First-principles data

Crystal; Symmetry; System; Method; Remark; Result
ZrSi2-type LuGe₂; -; -; r²SCAN; -; "energy above hull 8 meV/atom; cohesive energy 4.62 eV/atom; states at Fermi level 0.37 per eV per atom; unenhanced Sommerfeld coefficient 2.64 mJ/(mol K²); density 8.88 g/cm³"
orthorhombic Al1 Ni2 Tb2; Immm, orthorhombic; -; r²SCAN; -; "energy above hull 0.0 meV/atom; states at Fermi level 0.57 per eV per atom; unenhanced Sommerfeld coefficient 6.70 mJ/(mol K²); density 8.25 g/cm³"
rhombohedral Ag1 Li4 S8 U3; R3̄m, rhombohedral; -; r²SCAN; -; "energy above hull 49 meV/atom; cohesive energy 4.64 eV/atom; states at Fermi level 0.24 per eV per atom; unenhanced Sommerfeld coefficient 9.1 mJ/(mol K²); density 5.56 g/cm³; formation energy with spin-orbit coupling -1.560 eV/atom"
CuSn with 2 of 10 Cu atoms replaced by Pd; -; -; r²SCAN; -; "volume change on forming from the elements -4.77 %; heat of formation -0.160 eV/atom; energy above competing phases -0.0025 eV/atom"
tetragonal Ag1 In1 Se4 Si1; I4̄, tetragonal; -; r2SCAN+rVV10; -; "vibrational entropy (50 K) 45.5 J/(mol K); vibrational entropy (100 K) 109.2 J/(mol K); vibrational entropy (200 K) 202.3 J/(mol K); vibrational entropy (298 K) 265.3 J/(mol K); vibrational entropy (600 K) 382.2 J/(mol K); vibrational entropy (1000 K) 470.4 J/(mol K)"
cubic Bi12 La1 Pt4; Im3̄, cubic; -; r2SCAN+rVV10; -; "energy above hull 81 meV/atom; cohesive energy 3.76 eV/atom; states at Fermi level 0.58 per eV per atom; unenhanced Sommerfeld coefficient 23.1 mJ/(mol K²); density 11.66 g/cm³; formation energy with spin-orbit coupling -0.203 eV/atom"
amorphous Fe66Co23P11; -; -; r²SCAN; "a learned potential made the glass; some cells are partly ordered"; "vibrational entropy at 300 K 3.45 k_B per atom; zero-point energy 38.6 meV/atom"
monoclinic Ni1 Pd2 Sn4; C2/m, monoclinic; -; r²SCAN; -; "energy above hull 55 meV/atom; cohesive energy 3.99 eV/atom; states at Fermi level 0.40 per eV per atom; unenhanced Sommerfeld coefficient 6.65 mJ/(mol K²); density 8.76 g/cm³; formation energy with spin-orbit coupling -0.289 eV/atom"
tetragonal Au1 Fe4 Pt5; P4/mmm, tetragonal; -; r²SCAN; -; "energy above hull 19 meV/atom; cohesive energy 5.33 eV/atom; states at Fermi level 0.63 per eV per atom; unenhanced Sommerfeld coefficient 14.8 mJ/(mol K²); density 16.06 g/cm³; formation energy with spin-orbit coupling -0.264 eV/atom"
monoclinic Ag1 O5 P1 Sn1; C2/c, monoclinic; -; r²SCAN; -; "vibrational entropy (50 K) 18.4 J/(mol K); vibrational entropy (100 K) 52.0 J/(mol K); vibrational entropy (200 K) 113.6 J/(mol K); vibrational entropy (298 K) 164.8 J/(mol K); vibrational entropy (600 K) 277.6 J/(mol K); vibrational entropy (1000 K) 372.0 J/(mol K)"
ZrTa4Ru5; P4/mmm; -; r²SCAN; -; "energy above hull 63 meV/atom; cohesive energy 7.32 eV/atom; states at Fermi level 0.72 per eV per atom; unenhanced Sommerfeld coefficient 17.0 mJ/(mol K²); density 13.58 g/cm³; formation energy with spin-orbit coupling -0.432 eV/atom"
tetragonal Co1 Cr2 Ni9; P4/mmm, tetragonal; -; r²SCAN; -; "energy above hull 32 meV/atom; cohesive energy 4.44 eV/atom; states at Fermi level 1.22 per eV per atom; unenhanced Sommerfeld coefficient 34.7 mJ/(mol K²); density 8.73 g/cm³"
PbGeSi4; Imm2; -; r²SCAN; -; "lowest optical phonon at the zone centre (negative if imaginary) 62.34 cm⁻¹; mean linear thermal expansion coefficient at 300 K 4.023 10⁻⁶/K; mean Grüneisen parameter at 300 K 0.585; heat capacity at constant pressure at 300 K 129.12 J/(mol K); entropy at 298.15 K 161.46 J/(mol K)"
rhombohedral Al31 O48 W1; R3, rhombohedral; element: W; a learned potential, harmonic, at constant volume, on a structure that the potential relaxed and DFT didn't; -; harmonic heat capacity at 298 K by a learned potential 1248 J/(mol K)
orthorhombic B1 F4 Tl1; Pnma, orthorhombic; -; r²SCAN; -; "isochoric heat capacity (50 K) 55.2 J/(mol K); isochoric heat capacity (100 K) 72.6 J/(mol K); isochoric heat capacity (200 K) 93.6 J/(mol K); isochoric heat capacity (298 K) 109.8 J/(mol K); isochoric heat capacity (600 K) 133.8 J/(mol K); isochoric heat capacity (1000 K) 142.8 J/(mol K)"
tetragonal Ba11 Bi10; I4/mmm, tetragonal; -; r2SCAN+rVV10; -; "energy above hull 11 meV/atom; cohesive energy 3.51 eV/atom; states at Fermi level 0.20 per eV per atom; unenhanced Sommerfeld coefficient 9.9 mJ/(mol K²); density 6.92 g/cm³; formation energy with spin-orbit coupling -1.132 eV/atom"
monoclinic Li2 O3 Ru1; C2/m, monoclinic; -; PBEsol+DMFT; -; electronic heat capacity coefficient γ 26.100 mJ/(mol K²)
Ca2AgAu7; P-4m2; -; r²SCAN; -; "energy above hull 61 meV/atom; cohesive energy 3.55 eV/atom; states at Fermi level 0.40 per eV per atom; unenhanced Sommerfeld coefficient 9.4 mJ/(mol K²); density 12.27 g/cm³; formation energy with spin-orbit coupling -0.455 eV/atom"
CrFeIr2; Pmm2; 1 + 1 superlattice; PBEsol+DMFT; -; electronic heat capacity coefficient γ 11.472 mJ/(mol K²)
orthorhombic Ir2 La1 Nb1 Ta1; F222, orthorhombic; -; PBEsol+DMFT; -; electronic heat capacity coefficient γ 8.120 mJ/(mol K²)
MoNiRu; P-6m2; on the lattice of MoNiCu; PBEsol+DMFT; -; electronic heat capacity coefficient γ 14.748 mJ/(mol K²)
MgRuGe2; Cmcm; -; r²SCAN; -; "energy above hull 62 meV/atom; cohesive energy 4.21 eV/atom; states at Fermi level 0.24 per eV per atom; unenhanced Sommerfeld coefficient 2.24 mJ/(mol K²); density 7.07 g/cm³"
rhombohedral ordered W₀.₆Mo₀.₄; R3̄m, rhombohedral; -; PBEsol+DMFT; -; electronic heat capacity coefficient γ 1.168 mJ/(mol K²)
trigonal Mg1 S16 Ti8; P3̄m1, trigonal; -; r2SCAN+rVV10; -; "energy above hull 0.0 meV/atom; cohesive energy 5.18 eV/atom; states at Fermi level 0.43 per eV per atom; unenhanced Sommerfeld coefficient 25.5 mJ/(mol K²); density 3.21 g/cm³"